Computed values

r2SCAN+U gives the (111) surface of cesium cobaltinitrite (Cs3Co(NO2)6) (Fm-3) (a half layer of Cs termination above 3 O) an outer atoms move out from slab middle (Cs) of -0.10 Å. r2SCAN+rVV10 predicts that BiSBr (Pnma) has a field gradient Vzz (Bi) of -20.9 ×10²¹ V/m², a field gradient's asymmetry (Bi) of 0.77, a quadrupole coupling size (Bi) of 213 MHz, a highest NQR line (Bi) of 33.8 MHz, a field gradient Vzz (S) of -3.85 ×10²¹ V/m² and a field gradient's asymmetry (S) of 0.34. vdW-DF gives Mg2Al2Te4Se (P-3m1) (+1% uniaxial deformation along [1-100]) a calculated band gap of 0.7 eV. r2SCAN+rVV10 predicts that CuPSe2 (P21/c) has a magnetic moment of 0.0 μB per atom. r2SCAN with HSE06 band edges gives a native oxygen interstitial in Zr(PO4)F (C2/c) a unpaired electrons (charge +1) of 1, a unpaired electrons (charge 0) of 0.00, a unpaired electrons (charge -1) of 1 and a unpaired electrons (charge -2) of 0.00. r2SCAN predicts that the (101) surface of Ca2CoMnN2 (P4_2/mnm) has a surface energy of 1.5 J/m². HSE06+D3 gives BaBiO2I (Pnma) (remark: without LO-TO splitting) a highest zone-center phonon of 587 cm⁻¹. r2SCAN+U shifted to the HSE06 gap gives double perovskite La2FeCrO6 (P2_1/c) a refractive index at long wavelengths of 2.22, an electronic permittivity of 4.95, a refractive index at 589 nm of 2.31, a birefringence at long wavelengths of 0.023, a birefringence at 589 nm of 0.026 and a Abbe number of 18. r2SCAN predicts that Sc2Ni4AlGe3 (P-4m2) has a plasma frequency of 4.35 eV, a rms Fermi velocity of 4.61 ×10⁵ m/s, a resistivity times mean free path of 12.6 ×10⁻¹⁶ Ω m², a lowest plasma frequency of 3.91 eV, a highest plasma frequency of 4.56 eV and a resistivity times mean free path along best axis of 11.2 ×10⁻¹⁶ Ω m². HSE06 predicts that the (001) surface of Ba3Hf2O7 (I4/mmm) (ending in O over Ba, from the bulk band edges) has a surface ionization energy of 4.6 eV. r2SCAN predicts that Sc4Rh3Ga (P4/mmm) has a bulk modulus of 128 GPa. r2SCAN predicts that FeAsP (P2_12_12_1) has a calculated least direct gap of 0.75 eV. r2SCAN predicts that SrMg2Ir4Si4 (I-42m) has a volume of 18 Å³ per atom. r2SCAN gives Bi6TeO12 (R-3) an elastic Debye temperature of 232.2 K. r2SCAN predicts that the Au3Zn/InGaAs2(001) contact has an interface energy of 0.60 J/m². RPBE gives the (103) surface of BaAg2Ge2 (I4/mmm) an adsorption energy of whole N2 in RPBE of -0.09 eV. r2SCAN predicts that BaGeN2 (I-42d) has an electron effective mass of 1.00 electron masses. PBEsol gives In3NAsSb (P3m1) (-1% uniaxial deformation along [1-100]) a density of states within about 0.2 eV of the Fermi level of 0.194 states/eV per atom, a resistivity times mean free path, ρλ (mean over directions) of 59.60 10⁻¹⁶ Ω m², an energy relative to the unstrained cell of 0.221 meV/atom and a uniaxial stress, positive in tension of -0.360 GPa. r2SCAN+rVV10 gives F-43m InAs(110) on I-42d CuInTe2(110) a work of separation of 1.12 J/m², a shortest distance across of 2.35 Å and an interface dipole of -0.04 eV. r2SCAN+D3(BJ) gives a sheet of vanadium(III) chloride (VCl3) (C2/m) (layer count 2) (remark: doubtful: this method may have relaxed the cell to another structure than the given one) a cleavage energy of 0.2 J/m². r2SCAN gives the (10-10) surface of Fe3GaGe2 (P6/mmm) (Ge termination above 2 Fe) a work function of 4.5 eV. r2SCAN+rVV10 predicts that Si0.5C0.5:H glass (24 at.% H, 1.773 g/cm3) (remark: a learned potential made the glass) has a Cahill-Pohl minimum thermal conductivity at 300 K of 1.3 W/(m K), a Cahill-Pohl minimum thermal conductivity at high temperature of 1.6 W/(m K), a longitudinal speed of sound of 7.58 km/s and a transverse speed of sound of 4.73 km/s. r2SCAN+rVV10 predicts that β-vanadium pentoxide (P2_1/m) (temperature: 300 K) has a cubic forces at classical thermal displacements percent of harmonic of 15, a four phonon percent of heat carrying phonons scattering of 8 and a tunnelling percent of conductivity of 7. r2SCAN+rVV10 gives Ba3CrS5 (P6_3/mcm) a volume of 24 Å³ per atom.